Computed values

cubic Mg3Cu2Al (space group Fd-3m, No. 227) / DFT (r2SCAN) / interband ε2 (0.5 eV): 86 / interband ε2 (0.75 eV): 118 / interband ε2 (1 eV): 79 / interband ε2 (1.25 eV): 67 / interband ε2 (1.5 eV): 55 / interband ε2 (2 eV): 25